Computed values

Mo2BC (Cmcm) by r2SCAN with the coupling to phonons => Sommerfeld coefficient γ in r2SCAN 6.67 mJ/(mol K²) [measured: Sommerfeld coefficient = 8.48 mJ/(mol K²) (complex orthorhombic, nominal composition)]
B11 CuTi by r2SCAN with the coupling to phonons => Sommerfeld coefficient γ in r2SCAN 3.69 mJ/(mol K²) [measured: Cu0.5Ti0.5 (alloy, amorphous): Sommerfeld coefficient = 4.24 mJ/(mol K²) (melt-spun ribbon, pulse calorimetry)]
Mo<sub>2</sub>C (P-31m) by r2SCAN with the coupling to phonons => Sommerfeld coefficient γ in r2SCAN 9.14 mJ/(mol K²) [measured: MoC0.5 (α-Mo2C, orthorhombic, Pbcn): Sommerfeld coefficient = 3.41 mJ/(mol K²) (carbon ordered, low-temperature heat capacity)]
AlB2-type VB<sub>2</sub> (P6/mmm) by r2SCAN with the coupling to phonons => Sommerfeld coefficient γ in r2SCAN 3.79 mJ/(mol K²) [measured: Sommerfeld coefficient = 4.83 mJ/(mol K²)]
MgB<sub>2</sub> (I4<sub>1</sub>/amd) by r2SCAN with the coupling to phonons => Sommerfeld coefficient γ in r2SCAN 1.54 mJ/(mol K²) [measured: MgB2 (P6/mmm): Sommerfeld coefficient = 2.7 mJ/(mol K²) (normal state, from fields up to 16 T, specific heat)]
Bi (P-3m1) by r2SCAN with the coupling to phonons => Sommerfeld coefficient γ in r2SCAN 0.32 mJ/(mol K²) [measured: Bi (R-3m): Sommerfeld coefficient = 0.008 mJ/(mol K²)]
Heusler AlHfNi<sub>2</sub> by r2SCAN with the coupling to phonons => Sommerfeld coefficient γ in r2SCAN 10.46 mJ/(mol K²) [measured: Sommerfeld coefficient = 10.848 mJ/(mol K²) (Heusler)]
ThB<sub>6</sub> (Pm-3m) by r2SCAN with the coupling to phonons => Sommerfeld coefficient γ in r2SCAN 4.66 mJ/(mol K²) [measured: Sommerfeld coefficient = 4.802 mJ/(mol K²)]
TiN by r2SCAN with the coupling to phonons => Sommerfeld coefficient γ in r2SCAN 3.36 mJ/(mol K²) [measured: Sommerfeld coefficient = 2.5 mJ/(mol K²) (low-temperature specific heat)]
rock-salt ZrN by r2SCAN with the coupling to phonons => Sommerfeld coefficient γ in r2SCAN 2.82 mJ/(mol K²) [measured: Sommerfeld coefficient = 2.66 mJ/(mol K²) (nearly stoichiometric composition)]
W<sub>2</sub>B (I4/m) by r2SCAN with the coupling to phonons => Sommerfeld coefficient γ in r2SCAN 6.24 mJ/(mol K²) [measured: W2B (I4/mcm): Sommerfeld coefficient = 5.19 mJ/(mol K²)]
AlTaNi<sub>2</sub> (Fm-3m) by r2SCAN with the coupling to phonons => Sommerfeld coefficient γ in r2SCAN 8.74 mJ/(mol K²) [measured: Sommerfeld coefficient = 10.008 mJ/(mol K²) (Heusler)]